Computed values

formula  symmetry  method  result  expt.
Cu2S3SeSiZn  Cm, monoclinic  r2SCAN  phonon-induced slope of Eg(T) at 300 K without thermal expansion -0.25 meV/K; fixed-lattice el-ph contribution to ΔEg(ZPR) -75 meV; vibrational correction to the static bandgap at 300 K without lattice expansion -120 meV  -
ordered Ga0.5Al0.5Sb  P-4m2, tetragonal  r2SCAN  bandgap temperature coefficient dE_g/dT at 300 K -0.29 meV/K; zero-point renormalization of the band gap -39 meV; total bandgap shift (zero-point + thermal) at 300 K -101 meV; thermal shift of the energy gap on going from 0 to 300 K -62 meV; average electronic dielectric constant 12.40  -
ordered GaAs0.75P0.25  P-43m, cubic  r2SCAN  bandgap temperature coefficient dE_g/dT at 300 K -0.40 meV/K; zero-point renormalization of the band gap -74 meV; total bandgap shift (zero-point + thermal) at 300 K -151 meV; thermal shift of the energy gap on going from 0 to 300 K -77 meV; average electronic dielectric constant 10.90  GaAs0.75P0.25 (alloy): electronic permittivity = 10.087 (single crystal, 87 K, infrared optical measurement)
CuBe2GaSe4  I-42m  r2SCAN  lattice dilation term of the bandgap temperature coefficient at 300 K -0.01 meV/K; lattice expansion contribution to the zero-point renormalization of the band gap 0.00 meV; band gap shift at 300 K due to zero-point and thermal lattice expansion -2 meV  -